We ran MACE-MPA-0 (machine-learned potential) on orthorhombic Fe-Co-Pt-Ni compound Fe$_2$Co$_3$Pt$_2$Ni [Pmm2] and found that its unit cell volume is 100.3 Å³, its number of atoms in the cell is 8 and its volume per atom is 12.54 Å³.

We ran HSE06 on Ta2O5 [Pmmn] and found that its cell volume is 192.8 Å³, its number of formula units Z is 2 and its volume per atom is 13.77 Å³.

When trigonal Hg$_6$S$_5$Se [P3m1] is calculated with r2SCAN, the unit cell volume is 319.6 Å³ and the number of atoms in the cell is 12.

We ran r²SCAN+rVV10 on Hg2Sn3S8 [R-3m] and found that its unit cell volume (hexagonal axes) is 907.9 Å³ and its number of formula units Z is 3.

We ran PBEsol on tetragonal lead lanthanum scandium oxide (PbLaScO$_4$) [I4mm] and found that its unit-cell volume is 202.8 Å³ and its number of atoms in the cell is 14.

When rhombohedral Cu-Ni-Al compound CuNiAl$_{12}$ [R$\bar{3}$] is calculated with PBEsol, the unit cell volume (hexagonal axes, Z = 3) is 634.9 Å³.

We ran Stillinger-Weber (force field) on CdHg4Se2Te3 [I-4m2] and found that its unit cell volume is 629.2 Å³, its number of atoms in the cell is 20 and its volume per atom is 31.46 Å³.

When rhombohedral gallium tin iodide (Ga$_2$SnI$_6$) [R3] is calculated with r²SCAN+D3(BJ), the unit cell volume (hexagonal axes, 27 atoms) is 1095 Å³ and the volume per atom is 40.57 Å³.

We ran HSE06 on rhombohedral BaLaNbVO$_6$ [R$\bar{3}$] and found that its unit-cell volume (hexagonal axes) is 787.2 Å³ and its number of atoms in the cell is 60.

When triclinic Cu$_2$C$_3$S$_3$ [P$\bar{1}$] is calculated with PBEsol, the unit cell volume (Z = 2) is 229.7 Å³.

We ran PBE on orthorhombic cesium strontium manganese telluride (Cs$_4$SrMnTe$_4$) [I222] and found that its cell volume V is 991.2 Å³, its number of atoms in the cell is 20 and its volume per atom is 49.56 Å³.

When tetragonal Ti$_3$Pt$_3$Ge$_2$Pb [I$\bar{4}$m2] is calculated with PET-OMAD-S (machine-learned potential), the conventional cell volume is 329.3 Å³, the number of formula units Z is 2 and the volume per atom is 18.29 Å³.

We ran r²SCAN+rVV10 on tetragonal copper indium diselenide [P4/m] and found that its volume of the conventional unit cell (Z = 8) is 897.9 Å³ and its volume per atom is 28.06 Å³.

When monoclinic LiVO$_3$·H$_2$O [P2$_1$/m] is calculated with r²SCAN+rVV10, the conventional cell volume is 143.2 Å³, the number of formula units Z is 2 and the volume per atom is 8.950 Å³.

When tetragonal scandium indium nitride (ScInN$_2$) [P4/nmm] is calculated with PBEsol, the unit cell volume is 94.73 Å³ and the number of formula units Z is 2.

We ran r2SCAN on Ca3Sc2NpN6 [C2/m] and found that its unit-cell volume (Z = 2) is 320.6 Å³.